DFT results

Formula & Space group & Functional & Remark & Result \\
\hline
PuCaNaBr$_6$ & P$\bar{3}$1c, trigonal & r2SCAN+rVV10 & - & unit cell volume 588.6 Å³; number of formula units Z 2; volume per atom 32.70 Å³ \\
WMoTl$_2$BaO$_8$ & R3m, rhombohedral & r²SCAN & - & unit cell volume (hexagonal axes, 39 atoms) 706.1 Å³; volume per atom 18.10 Å³ \\
ReMoW$_2$Te$_8$ & Pm, monoclinic & PBE+D3(BJ) & - & unit cell volume (12 atoms) 292.7 Å³ \\
Sn$_6$AgCo & R$\bar{3}$, rhombohedral & optPBE-vdW & - & unit cell volume (hexagonal axes) 609.5 Å³; number of atoms in the cell 24 \\
nickel (Ni) & - & PBE & - & unit cell volume (4 atoms) 43.47 Å³ \\
K2PdH6 & Fm-3m & SOGGA & - & unit cell volume (36 atoms) 523.1 Å³; volume per atom 14.53 Å³ \\
Ge$_2$Bi$_2$TeSe$_5$ & Cm, monoclinic & rVV10 & - & unit cell volume 597.8 Å³; number of formula units Z 2 \\
Al$_8$Pt$_3$Ni & Pm$\bar{3}$m, cubic & HISS & - & unit cell volume 197.9 Å³; number of formula units Z 1 \\
FePt2Mn & Pmmm & rVV10 & not the ground state & unit cell volume (Z = 1) 59.12 Å³; volume per atom 14.78 Å³ \\
Fe3Pt & I4/mmm & r²SCAN & - & unit cell volume (16 atoms) 210.2 Å³ \\
LiFe$_5$ & P4/mmm, tetragonal & HSEsol & - & unit cell volume (Z = 1) 76.15 Å³ \\
NiPdSi$_2$ & Pmc2$_1$, orthorhombic & HSE06 & - & unit cell volume 105.6 Å³; number of formula units Z 2 \\
WHfCrN$_3$ & P3m1, trigonal & HSE06 & - & unit cell volume 59.58 Å³; number of formula units Z 1 \\
Zn$_2$Ag$_3$Ca & Cmmm, orthorhombic & vdW-DF2 & - & unit cell volume 262.6 Å³; number of formula units Z 2; volume per atom 21.88 Å³ \\
V$_5$NbHf$_2$S$_{12}$ & P1, triclinic & HSE06 & - & unit cell volume 396.0 Å³; number of formula units Z 1 \\
SbGaS3 & R3c & HSE06 & - & unit cell volume (hexagonal axes, 30 atoms) 681.0 Å³; volume per atom 22.70 Å³ \\
Ru$_3$W & R$\bar{3}$m, rhombohedral & PBE & - & unit cell volume (hexagonal axes, Z = 3) 175.4 Å³; volume per atom 14.61 Å³ \\
BiSc$_2$As & P6$_3$/mmc, hexagonal & r²SCAN & - & unit cell volume 189.9 Å³; number of formula units Z 2 \\
SrCoGe2O6 & C2/m & r2SCAN+U & - & unit cell volume 259.8 Å³; number of atoms in the cell 20 \\
RuK$_2$CsO$_4$ & P$\bar{1}$, triclinic & r²SCAN & - & unit cell volume (Z = 2) 300.6 Å³ \\
fluorite-type strontium difluoride & - & PBEsol, at 300 K with vibrations, on the crystal relaxed again in that & - & unit cell volume (12 atoms) 195.0 Å³; volume per atom 16.25 Å³ \\
WTa$_3$C$_4$ & Pm$\bar{3}$m, cubic & PBEsol & - & unit cell volume (Z = 1) 86.08 Å³ \\
ZnMn$_3$Li$_4$O$_8$ & C2/m, monoclinic & PBE+U & - & unit cell volume (Z = 2) 299.8 Å³ \\
V$_2$HfTaN$_4$ & Pmm2, orthorhombic & LDA & - & unit cell volume (8 atoms) 77.41 Å³ \\
BiNb$_{12}$Sb$_3$ & Fm$\bar{3}$, cubic & PET-MAD-S 1.6 (machine-learned potential) & - & unit cell volume (64 atoms) 1196 Å³; volume per atom 18.68 Å³ \\
Cs$_2$S$_2$O$_3$·H$_2$O & C2/m, monoclinic & r2SCAN+rVV10 & - & unit cell volume (40 atoms) 706.0 Å³ \\
PtCd$_2$O$_4$ & Cmmm, orthorhombic & PBEsol & - & unit cell volume (14 atoms) 198.2 Å³ \\
Pb4MgS3Se2 & I4mm & PBEsol & - & unit cell volume (20 atoms) 508.8 Å³ \\
RbLi2Br2Cl & Imm2 & r²SCAN & - & unit cell volume 312.8 Å³; number of atoms in the cell 12; volume per atom 26.07 Å³ \\
Ir$_2$Rh$_3$Cr & P2$_1$/m, monoclinic & r²SCAN & - & unit cell volume 165.0 Å³; number of atoms in the cell 12; volume per atom 13.75 Å³ \\
demicheleite-(Cl) (BiSCl) & Pnma & r2SCAN0 & - & unit cell volume 324.8 Å³; number of formula units Z 4 \\
AlGaAsSb & Cm, monoclinic & PET-MAD-S 1.6 (machine-learned potential) & - & unit cell volume 414.2 Å³; number of formula units Z 4; volume per atom 25.89 Å³ \\